DFT results

Within PBEsol+DMFT, alpha-Sr2VO4 in I4/mmm (+1.5% biaxial strain in the (001) plane, other dimensions held) is found to have an electronic specific heat coefficient of 37.849 mJ/(mol K²). Within r2SCAN, Nb3V3Sn2 in R32 is found to have an energy above the convex hull of 42 meV per atom, a crystal binding energy relative to isolated atoms of 5.12 eV atom⁻¹, a DOS(EF) of 0.76 per eV per atom, a bare electronic specific heat coefficient γ of 14.32 mJ/(mol K²), a ρ of 8.10 g/cm³ and an energy of formation including the spin-orbit interaction of -0.146 eV atom⁻¹. jeppeite (potassium hexatitanate) (K2Ti6O13) was studied in r2SCAN, where its phonon entropy at 50 K equals 19 J/(mol K), its phonon entropy at 100 K equals 84 J/(mol K), its phonon entropy at 200 K equals 244 J/(mol K), its phonon entropy at 298 K equals 386 J/(mol K), its phonon entropy at 600 K equals 697 J/(mol K) and its phonon entropy at 1000 K equals 951 J/(mol K). Ag₃SeF₂ in Immm was studied in r2SCAN, where its energy above the convex hull equals 0.0 meV per atom, its crystal binding energy relative to isolated atoms equals 3.00 eV atom⁻¹, its DOS(EF) equals 0.24 per eV per atom, its bare electronic specific heat coefficient γ equals 3.42 mJ/(mol K²) and its ρ equals 7.28 g/cm³.